First-principles data

LaAgIn2 (space group Cmcm) / r2SCAN meta-GGA / ħω_p (intraband, unscreened) 3.34 eV / minimum unscreened plasma energy over polarizations 2.98 eV / lowest plasmon frequency 11.59 eV / plasmonic figure of merit −ε′/ε″ at 633 nm 0.17 / total solar absorptance of an opaque surface 42 % / visible light transmittance of a 10 nm film 22 %
Y₂ON (space group C2/c) / r2SCAN meta-GGA / ħω_p (intraband, unscreened) 5.54 eV / minimum unscreened plasma energy over polarizations 5.16 eV / lowest plasmon frequency 2.68 eV / photon-energy span of the clear window above the plasmon 1.03 eV / plasmonic figure of merit −ε′/ε″ at 633 nm 5.8 / total solar absorptance of an opaque surface 23 %
Ca-Y-Ag compound CaYAg₂ (space group P4/mmm) / r2SCAN meta-GGA / ħω_p (intraband, unscreened) 5.10 eV / minimum unscreened plasma energy over polarizations 4.79 eV / lowest plasmon frequency 10.35 eV / plasmonic figure of merit −ε′/ε″ at 633 nm 0.64 / total solar absorptance of an opaque surface 35 % / visible light transmittance of a 10 nm film 51 %
Mg-Ni-In compound Mg₈NiIn₂ (space group Immm) / r2SCAN meta-GGA / ħω_p (intraband, unscreened) 5.40 eV / minimum unscreened plasma energy over polarizations 5.24 eV / lowest plasmon frequency 11.52 eV / plasmonic figure of merit −ε′/ε″ at 633 nm 0.58 / total solar absorptance of an opaque surface 28 % / visible light transmittance of a 10 nm film 13 %